Calculated properties

* Y3GaO6 (Cmc21): r²SCAN modulus of rigidity 68.2 GPa, Young's modulus of elasticity 178 GPa, Poisson's ratio σ 0.30, theoretical density 5.42 g/cm^3, bulk modulus 149 GPa, universal anisotropy factor A_U 0.41
* K2PbSnCl6 (R3): r2SCAN+rVV10 E above hull 45 meV per atom, cohesive energy per atom 3.32 eV/atom, theoretical density 3.26 g/cm^3, E_form (SOC) -1.662 eV/atom
* Ni2P2O7 (C2/m): r²SCAN magnetic moment 0.4 μ_B/atom
* La2Ru3Ge5 (Ibam), conduction-band electrons: r2SCAN + spin-orbit coupling (remark: The undoped crystal's own electrons and holes change the coefficient by 10 μV/K or more up to 10²¹ per cm³ at 300 K, up to 10²¹ at 600 K and up to 10²¹ at 900 K, and the second set's often at heavier doping and lower temperature too. Those values, of which some even have their sign reversed, hang on the overlap, and on giving electrons and holes the same relaxation time. HSE06 gives these bands no gap) peak relaxation-time-normalized power factor at 300 K 6.8 ×10¹⁰ W/(m K² s), peak relaxation-time-normalized power factor at 600 K 3.2 ×10¹⁰ W/(m K² s), peak relaxation-time-normalized power factor at 900 K 0.75 ×10¹⁰ W/(m K² s)
* ordered TlI0.2Br0.8 (I4/mmm): HSE06 calculated bandgap energy 2.3 eV
* BaNd2CoS5 (I4/mcm): HSE06 (remark: 4f levels left out) calculated bandgap energy 2.3 eV
* cubic pyrochlore Ca2Os2O7: r²SCAN mean atoms-in-molecules (AIM) basin volume for Ca 11.7 Å^3, mean atoms-in-molecules (AIM) basin volume for Os 10.7 Å^3, mean atoms-in-molecules (AIM) basin volume for O 12.8 Å^3
* Li2O (Fm-3m), mobile holes (h⁺): PBEsol on HSE06 bands + spin-orbit coupling (remark: The power factor isn't converged with the carriers' mesh of wavevectors) total DOS mass m_d* at T = 300 K 5.2 m0, 300 K effective density of states of the band 29 ×10¹⁹ per cm³, modelled thermoelectric power at 1 × 10¹⁸ carriers/cm³ and 300 K 670 μV/K, modeled maximum power factor at 300 K 24 μW/(cm K²), optical dielectric constant 2.70, static dielectric constant ε_0 7.0
* Fm-3m Ag(110) on P21/m Bi2In4S9(001), fit 3: r2SCAN+rVV10 closest atomic contact across the interface 2.54 Å, interface dipole (ID) -0.743 eV
* ordered Sr0.5Ca0.5Ga2 (Imm2): r²SCAN Bader partial charge averaged over Sr sites 1.29 e, Bader partial charge averaged over Ca sites 1.34 e, Bader partial charge averaged over Ga sites -0.66 e
* TaZn2 (Fd-3m): r²SCAN optical reflectivity R at 450 nm 44 %, optical reflectivity R at 550 nm 51 %, optical reflectivity R at 633 nm 51 %, optical reflectivity R at 650 nm 52 %
* Mg2CuAu4Sn (R-3m): r²SCAN Im ε_inter at ħω = 0.5 eV 70, Im ε_inter at ħω = 0.75 eV 55, Im ε_inter at ħω = 1 eV 40, Im ε_inter at ħω = 1.25 eV 33, Im ε_inter at ħω = 1.5 eV 29, Im ε_inter at ħω = 2 eV 22